| formula | space group | functional | result |
|---|---|---|---|
| Al7F17O2 | C2, monoclinic | r2SCAN | unit cell volume 1006 Å³; number of formula units Z 4; volume per atom 9.670 Å³ |
| I32In8Sr3Zn | P1, triclinic | optB86b-vdW | cell volume V 1939 Å³; number of atoms in the cell 44 |
| Pb2CdSeTe2 | P-3m1 | r²SCAN+SOC | cell volume V (6 atoms) 183.8 Å³ |
| Na2O3Sn | C2/c, monoclinic | r2SCAN | cell volume V (48 atoms) 576.5 Å³ |
| AlLiMgZn3 | R3m, rhombohedral | r2SCAN | cell volume V (hexagonal axes, 18 atoms) 290.5 Å³; volume per atom 16.14 Å³ |
| N3TaZn2 | P31m, trigonal | HSE06 | unit cell volume 154.4 Å³; number of atoms in the cell 12 |
| KCo2S2 | I4/mmm | r2SCAN | cell volume V (10 atoms) 184.5 Å³; volume per atom 18.45 Å³ |
| Mg4SSeTe2 | R3m | LDA | unit-cell volume (hexagonal axes) 681.7 Å³; number of atoms in the cell 24 |
| AlCuRh | Pmmm, orthorhombic | PBE | cell volume V 49.22 Å³; number of formula units Z 1; volume per atom 16.41 Å³ |
| elpasolite-type AlCs2F6Na | - | r2SCAN | unit cell volume (Z = 4) 635.6 Å³ |
| Na4O4Sn | P-1, triclinic | PBE | conventional cell volume (18 atoms) 280.3 Å³ |
| CaCl3N3Sr3Zn2 | Cm, monoclinic | PET-MAD-S 1.6+D3(BJ) (machine-learned potential) | conventional cell volume 461.1 Å³; number of atoms in the cell 24 |
| MgZn3Se3Te | Amm2 | BLYP | cell volume 442.2 Å³; number of formula units Z 2 |
| KMnSb | P4/nmm | PBEsol | cell volume V (6 atoms) 163.8 Å³ |
| Al2NiSi | P6_3/mmc, hexagonal | r2SCAN | cell volume V 111.1 Å³; number of atoms in the cell 8 |
| GdH2Br | R-3m | r²SCAN+rVV10 | volume of the unit cell (hexagonal axes, Z = 6) 385.2 Å³ |
| CuO2Sn | P4mm, tetragonal | rev-vdW-DF2 | cell volume (Z = 1) 64.33 Å³ |
| Sc5Ir4Si10 | P4/mbm | r2SCAN | cell volume (Z = 2) 622.1 Å³ |
| AlNi | P6_3/mmc, hexagonal | BEEF-vdW | cell volume V (4 atoms) 57.35 Å³; volume per atom 14.34 Å³ |
| HfNbO4 | I-4m2, tetragonal | AM05 | unit cell volume (12 atoms) 160.7 Å³; volume per atom 13.39 Å³ |
| SnSSe | R3m | PBE+D3(BJ) | volume of the unit cell (hexagonal axes) 203.4 Å³; number of formula units Z 3 |
| ordered Cd0.2Zn0.8Se0.8Te0.2 | R3m, rhombohedral | r2SCAN | unit cell volume (hexagonal axes, 30 atoms) 749.2 Å³ |
| As2Fe2O7 | P2_1/c, monoclinic | PBEsol | volume of the conventional unit cell (44 atoms) 536.8 Å³ |
| GaAl3As2SbP | Pm | PBEsol | unit cell volume 189.0 Å³; number of formula units Z 1; volume per atom 23.62 Å³ |
| BaPd2Sn2 | P-1, triclinic | BEEF-vdW | cell volume V 132.2 Å³; number of atoms in the cell 5 |
| TiMnPtIn | F-43m | PET-OMat-S (machine-learned potential) | volume of the conventional unit cell (Z = 4) 248.8 Å³; volume per atom 15.55 Å³ |
| Mg2Mo4Ni5Rh | I4/mmm | PBEsol | unit cell volume (24 atoms) 317.5 Å³; volume per atom 13.23 Å³ |
| AsCd2Ge2P3 | C2, monoclinic | r2SCAN | volume of the conventional unit cell 369.9 Å³; number of formula units Z 2; volume per atom 23.12 Å³ |
| LuO6SbSr2 | C2/m, monoclinic | AM05 | volume of the conventional unit cell (Z = 2) 277.8 Å³ |
| Au2VSb | P21/m | r²SCAN+rVV10 | unit cell volume 454.3 Å³; number of formula units Z 6 |
| ordered SnS0.2Te0.8 | Imm2, orthorhombic | r2SCAN | cell volume V 633.7 Å³; number of atoms in the cell 20; volume per atom 31.68 Å³ |
| CaF6Pd | R-3, rhombohedral | r²SCAN+U | unit cell volume (hexagonal axes) 341.3 Å³; number of formula units Z 3 |